Calculated properties

Within rev-vdW-DF2, Ge2SbAsTe5 (space group P3m1) is found to have a volume of the unit cell of 259.6 Å³ and a number of atoms in the cell of 9.
Within r2SCAN meta-GGA, N4 Sr1 Zn3 Zr1 (space group P4₂/m) is found to have a volume of the unit cell of 486.7 Å³ and a number of formula units Z of 4.
BaErP2O8 (space group P-3m1) was studied in DFT (PBEsol), where its volume of the unit cell (Z = 1) equals 187.1 Å³.
Within rigid-ion Morse (force field), BaCu2O2 (space group I41/amd) (remark: doubtful: it relaxed to a cell whose proportions differ from the given one's by over 8%) is found to have a volume of the unit cell of 320.9 Å³ and a number of formula units Z of 4.
Within vdW-DF3-opt2, Ag2 Cl4 Cs5 (space group P4/mmm) is found to have a volume of the unit cell (11 atoms) of 364.4 Å³.
Within r2SCAN meta-GGA, Ba1 La1 Os2 S1 Sn1 Zr3 (space group P4/nmm) is found to have a volume of the unit cell (Z = 4) of 906.5 Å³.
Within DFT (PBE), Zn6GaBi (space group R-3m) is found to have a volume of the unit cell (hexagonal axes, Z = 3) of 446.4 Å³.
Cu3 In2 (space group C2/m) was studied in r2SCAN meta-GGA, where its volume of the unit cell (20 atoms) equals 321.2 Å³.
S3 Sb1 Sc1 (space group Pnma) was studied in r2SCANh, where its volume of the unit cell equals 474.2 Å³ and its number of atoms in the cell equals 20.
Within HSE06 hybrid DFT, Al2 Ge1 O5 (space group Cmcm) is found to have a volume of the unit cell (32 atoms) of 314.2 Å³.
Ge2 Mo1 Si4 Ti2 (space group C222) was studied in HSE06 hybrid DFT, where its volume of the unit cell (18 atoms) equals 254.8 Å³.
Within r2SCAN+rVV10, BaThBr6 (space group Pmma) is found to have a volume of the unit cell (Z = 2) of 496.6 Å³.